Computed values

DFT-PBEsol predicts that AlIn2 (P4/mmm) has a unit cell volume (Z = 1) of 70.49 Å³ and a volume per atom of 23.50 Å³.

MACE-MPA-0 (machine-learned potential) predicts that LaNZn (P42/mmc) has a volume of the conventional unit cell of 107.0 Å³ and a number of atoms in the cell of 6.

DFT-PBEsol gives RbTlPb2Cl6 (R3) a volume of the conventional unit cell (hexagonal axes) of 998.9 Å³ and a number of formula units Z of 3.

r2SCAN+D3(BJ) predicts that PbH4 (I-43m) (remark: doubtful: two programs disagree under rev-vdW-DF2) has a conventional cell volume of 170.7 Å³ and a number of atoms in the cell of 10.